First-principles data

NbMg2N3 in C2/c by r²SCAN => mean Mg on-site force constant 157 N/m, mean Nb on-site force constant 493 N/m, mean N on-site force constant 251 N/m
TaSr3P3O in Pnma by r²SCAN+rVV10 => mean Sr on-site force constant 85 N/m, mean Ta on-site force constant 447 N/m, mean P on-site force constant 133 N/m, mean O on-site force constant 207 N/m
Al3CuSc2 in R-3m by r²SCAN => mean Sc on-site force constant 100 N/m, mean Cu on-site force constant 79 N/m, mean Al on-site force constant 124 N/m
PtMnSbO6 in C2/c by r²SCAN+U => mean Mn on-site force constant 206 N/m, mean Pt on-site force constant 725 N/m, mean Sb on-site force constant 525 N/m, mean O on-site force constant 238 N/m
InNaK2As2 in Ibam by r²SCAN+rVV10 => mean K on-site force constant 26 N/m, mean Na on-site force constant 43 N/m, mean In on-site force constant 112 N/m, mean As on-site force constant 82 N/m
NiCaP4O12 in C2/c by r²SCAN+U => mean Ca on-site force constant 151 N/m, mean Ni on-site force constant 184 N/m, mean P on-site force constant 1039 N/m, mean O on-site force constant 395 N/m
tetragonal TlInTe2 in I4/mcm by r²SCAN+rVV10 => mean Tl on-site force constant 19 N/m, mean In on-site force constant 107 N/m, mean Te on-site force constant 78 N/m
NiO in Fm-3m by r²SCAN+U => mean Ni on-site force constant 206 N/m, mean O on-site force constant 173 N/m
half-Heusler SnPdZr by r²SCAN => mean Zr on-site force constant 162 N/m, mean Pd on-site force constant 154 N/m, mean Sn on-site force constant 150 N/m
SnGaAsO6 in P-31c by r²SCAN => mean Ga on-site force constant 326 N/m, mean Sn on-site force constant 348 N/m, mean As on-site force constant 567 N/m, mean O on-site force constant 268 N/m
Cr4AlAuS8 in F-43m by r²SCAN => mean Au on-site force constant 64 N/m, mean Al on-site force constant 168 N/m, mean Cr on-site force constant 190 N/m, mean S on-site force constant 161 N/m
SrBa2SeO6 in Fm-3m by r²SCAN => mean Ba on-site force constant 86 N/m, mean Sr on-site force constant 186 N/m, mean Se on-site force constant 630 N/m, mean O on-site force constant 191 N/m
SnCu2BaS4 in P3121 by r²SCAN => mean Ba on-site force constant 70 N/m, mean Cu on-site force constant 52 N/m, mean Sn on-site force constant 212 N/m, mean S on-site force constant 120 N/m
TaMnRuSn in F-43m by r²SCAN => mean Ta on-site force constant 217 N/m, mean Mn on-site force constant 185 N/m, mean Ru on-site force constant 243 N/m, mean Sn on-site force constant 228 N/m
Hg2Tl5I4Br5 in I4/mcm by r²SCAN+rVV10 => mean Tl on-site force constant 22 N/m, mean Hg on-site force constant 67 N/m, mean I on-site force constant 47 N/m, mean Br on-site force constant 39 N/m
CdThMo3O12 in P63/m by r²SCAN => mean Cd on-site force constant 125 N/m, mean Th on-site force constant 240 N/m, mean Mo on-site force constant 967 N/m, mean O on-site force constant 250 N/m
BaSi7N10 in Pc by r²SCAN => mean Ba on-site force constant 54 N/m, mean Si on-site force constant 591 N/m, mean N on-site force constant 438 N/m
Ag2SrSiSeS3 in P1 by r²SCAN => mean Ag on-site force constant 51 N/m, mean Sr on-site force constant 43 N/m, mean Si on-site force constant 284 N/m, mean Se on-site force constant 126 N/m, mean S on-site force constant 133 N/m
YSbSe3 in P21/m by r²SCAN+rVV10 => mean Y on-site force constant 116 N/m, mean Sb on-site force constant 108 N/m, mean Se on-site force constant 87 N/m
CaKBr3 in Pnma by r²SCAN+rVV10 => mean K on-site force constant 26 N/m, mean Ca on-site force constant 84 N/m, mean Br on-site force constant 45 N/m
Mn2CaSb2 in P-3m1 by r²SCAN+rVV10 => mean Ca on-site force constant 59 N/m, mean Mn on-site force constant 84 N/m, mean Sb on-site force constant 115 N/m
C10H10CuN6O6 in P-1 by r²SCAN+rVV10 => mean Cu on-site force constant 219 N/m, mean C on-site force constant 815 N/m, mean O on-site force constant 379 N/m, mean N on-site force constant 725 N/m, mean H on-site force constant 228 N/m
MoU3K4O12 in I4/mmm by r²SCAN+U => mean K on-site force constant 40 N/m, mean U on-site force constant 593 N/m, mean Mo on-site force constant 244 N/m, mean O on-site force constant 137 N/m
BaAl2SiS6 in P1 by r²SCAN => mean Ba on-site force constant 30 N/m, mean Al on-site force constant 216 N/m, mean Si on-site force constant 318 N/m, mean S on-site force constant 158 N/m
NbCuO3 in P21/c by r²SCAN => mean Cu on-site force constant 84 N/m, mean Nb on-site force constant 390 N/m, mean O on-site force constant 190 N/m
TiIn2MgO6 in R3 by r²SCAN => mean Mg on-site force constant 159 N/m, mean In on-site force constant 265 N/m, mean Ti on-site force constant 331 N/m, mean O on-site force constant 198 N/m
Co2K3F7 in C2 by r²SCAN+U => mean K on-site force constant 42 N/m, mean Co on-site force constant 225 N/m, mean F on-site force constant 86 N/m
CoZrBr6 in C2/c by r²SCAN+U+rVV10 => mean Co on-site force constant 77 N/m, mean Zr on-site force constant 181 N/m, mean Br on-site force constant 76 N/m
PbB5O7F3 in Cmc21 by r²SCAN => mean Pb on-site force constant 102 N/m, mean B on-site force constant 591 N/m, mean O on-site force constant 456 N/m, mean F on-site force constant 199 N/m
Ni3MgC in Pm-3m by r²SCAN => mean Mg on-site force constant 101 N/m, mean Ni on-site force constant 123 N/m, mean C on-site force constant 256 N/m
BaZrO3 in R-3c by r²SCAN => mean Ba on-site force constant 91 N/m, mean Zr on-site force constant 342 N/m, mean O on-site force constant 154 N/m
Nd2Zr2O7 in Fd-3m by r²SCAN => mean Nd on-site force constant 178 N/m, mean Zr on-site force constant 332 N/m, mean O on-site force constant 180 N/m